First-principles data

Task: estimate the GGA-PBEsol result for Au2NiO2Se2Sr2 (I4/mmm).
Answer: unit cell volume 309.4 Å³, number of formula units Z 2 and volume per atom 17.19 Å³

Q: What does GGA-PBE give for Cd4SSeTe2 (Pm)?
A: The unit cell volume is 255.7 Å³ and the number of atoms in the cell is 8.

Task: estimate the GGA-PBEsol result for Ba2HfO6Pb (P4/mmm).
Answer: unit cell volume (10 atoms) 149.9 Å³ and volume per atom 14.99 Å³

Task: estimate the r2SCAN+rVV10 result for BaFGeSi (P4/nmm).
Answer: unit cell volume 171.2 Å³, number of formula units Z 2 and volume per atom 21.40 Å³

Task: estimate the r²SCAN result for ZrPtSn (Pnma).
Answer: unit cell volume 237.5 Å³ and number of formula units Z 4

Task: estimate the r²SCAN result for Li8Al2S7 (P-1).
Answer: unit cell volume 318.4 Å³ and number of atoms in the cell 17

Task: estimate the MACE-MPA-0 (machine-learned potential) result for Sr2TiRuO6 (P4/mmm).
Answer: unit cell volume (Z = 1) 124.5 Å³

Task: estimate the PET-OMAD-S (machine-learned potential) result for Ba3BiNa3Sb2 (P-62m).
Answer: unit cell volume (9 atoms) 311.7 Å³

Q: What does PET-OMat-S (machine-learned potential) give for CN4Nb4Ti (P-6m2)?
A: The unit cell volume is 110.1 Å³ and the number of atoms in the cell is 10.

Task: estimate the PET-OMat-S (machine-learned potential) result for MgCdMo2O8 (P2).
Answer: unit cell volume 145.7 Å³ and number of formula units Z 1

Q: What does GGA-PBE give for Ru3SiSnY (P-6m2)?
A: The unit cell volume is 108.5 Å³ and the number of formula units Z is 1.

Q: What does GGA-PBEsol give for Au2Zn3 (Fdd2)?
A: The unit cell volume is 603.6 Å³ and the number of atoms in the cell is 40.

Q: What does GGA-PBEsol give for Al2AsGaInP2Sb (Cm)?
A: The unit cell volume is 386.1 Å³ and the number of formula units Z is 2.

Q: What does r²SCAN give for CaH6IrNa (F-43m)?
A: The unit cell volume is 369.4 Å³, the number of atoms in the cell is 36 and the volume per atom is 10.26 Å³.

Q: What does BEEF-vdW give for O8P2SrTi (P-3m1)?
A: The unit cell volume is 163.9 Å³ and the number of formula units Z is 1.

Q: What does r2SCAN+SOC give for V6CuTeSe (P-6)?
A: The unit cell volume (Z = 1) is 131.5 Å³.

Task: estimate the GGA-PBEsol result for AlCu2Ti3 (P4/mmm).
Answer: unit cell volume 86.49 Å³ and number of formula units Z 1

Task: estimate the SevenNet-0+D3(BJ) (machine-learned potential) result for As3GaIn2 (Cc).
Answer: unit cell volume (24 atoms) 635.6 Å³

Q: What does r²SCAN give for C2PbSnV4 (P-6m2)?
A: The unit cell volume is 111.1 Å³ and the number of formula units Z is 1.

Q: What does GGA-PBE give for Ir5CoAl6 (Cmmm)?
A: The unit cell volume is 322.2 Å³ and the number of atoms in the cell is 24.

Q: What does MACE-MPA-0 (machine-learned potential) give for SrSn2Te3 (P-3m1)?
A: The unit cell volume is 209.3 Å³, the number of atoms in the cell is 6 and the volume per atom is 34.89 Å³.

Task: estimate the GGA-PBEsol result for HgIn4Pd (P4/mmm).
Answer: unit cell volume 142.9 Å³ and number of atoms in the cell 6

Q: What does GGA-PBEsol give for titanium(IV) oxide (TiO2) (Fd-3m)?
A: The unit cell volume (24 atoms) is 580.4 Å³.

Q: What does r2SCAN+rVV10 give for bismuth(I) iodide (BiI) (P63/mmc)?
A: The unit cell volume is 184.7 Å³ and the number of formula units Z is 2.

Task: estimate the HSE result for fluorite-type silicon(IV) oxide (Fm-3m).
Answer: unit cell volume 91.72 Å³, number of atoms in the cell 12 and volume per atom 7.643 Å³

Q: What does r2SCAN+D3(BJ) give for CdHgTe2 (P-4m2)?
A: The unit cell volume (4 atoms) is 138.4 Å³.

Q: What does r²SCAN give for BrCl5Cs2Pb2 (Cm)?
A: The unit cell volume (20 atoms) is 701.0 Å³.

Q: What does RPBE+D3 give for Hg2SeS (P-4m2)?
A: The unit cell volume is 112.7 Å³ and the number of formula units Z is 1.

Q: What does r²SCAN give for LaCmAu2 (Pnma)?
A: The unit cell volume (16 atoms) is 422.1 Å³.

Q: What does r²SCAN give for Al2Au2Sn (P63/mmc)?
A: The unit cell volume is 199.0 Å³, the number of formula units Z is 2 and the volume per atom is 19.90 Å³.

Q: What does r2SCAN+rVV10 give for Bi2Cs2Pb (Ibam)?
A: The unit cell volume (Z = 4) is 1001 Å³.

Q: What does CHGNet 0.3.0 (machine-learned potential) give for BeZnSe2 (P-4m2)?
A: The unit cell volume (Z = 1) is 80.10 Å³.